DFT-LDA gives In₄GaAs₂P₃ (R3m, no. 160) a cell volume V (hexagonal axes, 30 atoms) of 747.6 Å³.
SevenNet-0 (machine-learned potential) gives intermetallic NbIrCo₂ (Ama2, no. 40) a volume of the conventional unit cell of 211.6 Å³ and a number of formula units Z of 4.
hybrid DFT (HSE06) predicts that intermetallic TiMo₃ (Fm-3m, no. 225) has a volume of the conventional unit cell (16 atoms) of 245.6 Å³ and a volume per atom of 15.35 Å³.
r²SCAN+U gives GeV₂O₆ (P-1, no. 2) a unit cell volume (Z = 1) of 93.06 Å³.